At the DFT (PBEsol) level, trigonal Al2As4BGa (#156) (with the lattice vectors of GaAl2BP4) (remark: without LO-TO splitting) shows a maximum zone-center phonon frequency (no LO-TO splitting) of 680 cm⁻¹.
At the HSE06, with r2SCAN's spin-orbit correction level, cubic Cd4Se3Te (#215) shows a calculated band gap E_g in the photovoltaic cell of 1.24 eV.
At the HSE06 hybrid DFT level, triclinic Bi2O8SSb4 (#2) shows a wavenumber of the lowest-lying optical phonon at the Brillouin zone centre (negative if imaginary) of 13.34 cm⁻¹.
According to r2SCAN meta-GGA, the cubic FeMoV2(1 1 0) surface (#225) (FeMoV2 termination above FeMoV2) has an isotropic part of the surface stress tensor (positive for tension) of 1.5 N/m.
According to r2SCAN+rVV10 with HSE06 band edges, the 2D heterostructure PtTe2/PdSe2 (remark: this method failed a lab check: barrier for holes) has a valence band offset (bottom layer relative to the top layer) of -1.323 eV.
According to r2SCAN+rVV10, CoPt(101) on top of HoTl(111) has an interfacial work of separation of 3.23 J/m^2, a minimum distance across the interface d_min of 2.70 Å and a ΔΦ (film relative to the substrate) of 2.18 eV.
According to RPA@r2SCAN, tetragonal MgNScZr2 (#123) has a ΔE_f of -0.78 eV/atom.
At the optB88-vdW level, tetragonal Cu2LaMg2 (#139) shows a calculated E_g of 0.00 eV.
At the r2SCAN+rVV10 level, amorphous 47.1HfO2·19Ta2O5·11.8Al2O3·22.2ZrO2 (remark: a learned potential made the glass; this method failed its lab check; its conductivities tend to be low) shows an Allen-Feldman thermal conductivity at 600 K of 0.991 W m⁻¹ K⁻¹.
At the r2SCAN+rVV10 level, orthorhombic C2H7N7O3 (#43) shows a shortest H–N distance of 1.02 Å, a shortest C–H distance of 1.09 Å, a shortest O–N distance of 1.25 Å, a nearest-neighbour spacing d(N–N) of 1.27 Å and a shortest C–N distance of 1.31 Å.
At the r2SCAN meta-GGA level, L12-ordered Au3Cu shows a cell parameter a of 4.011 Å, a calculated density of 16.84 g/cc, a mean NN distance of 2.836 Å and a shortest interatomic distance involving Au of 2.836 Å. In the lab, Au3Cu (Pm-3m) shows a = 3.985 Å (cP4).
According to r2SCAN+U, monoclinic O12SrV7 (#12) has a magnetic moment of 0.65 μB per atom.
At the optPBE-vdW level, tetragonal Cu2Se4Sr (#88) (+1.2% equibiaxial strain in (001)) shows an elastic strain energy of 1.137 meV/atom and an average in-plane stress (tensile positive) of 0.618 GPa.
According to r2SCAN meta-GGA, cubic Cr3NRh (#221) has an average volume per atom of 12.1 Å3/atom.
At the r2SCAN meta-GGA level, tetragonal As4Cu2LaSc (#99) shows a PDOS(E_F) of lanthanum 5d orbitals per eV per atom of La of 0.17, a PDOS(E_F) of lanthanum 4f orbitals per eV per atom of La of 0.062, a PDOS(E_F) of scandium 3d orbitals per eV per atom of Sc of 0.22, a PDOS(E_F) of copper 3d orbitals per eV per atom of Cu of 0.12, a PDOS(E_F) of arsenic 4s orbitals per eV per atom of As of 0.022 and a PDOS(E_F) of arsenic 4p orbitals per eV per atom of As of 0.26.
According to r2SCAN meta-GGA, monoclinic AgPPt3 (#12) has a platinum 5d occupation number per atom of 8.9, an occupied Pt 5d band centre relative to E_F of -3.60 eV, a silver 4d occupation number per atom of 9.9, an occupied Ag 4d band centre relative to E_F of -4.20 eV, a phosphorus 3p occupation number per atom of 3.4 and an occupied P 3p band centre relative to E_F of -6.33 eV.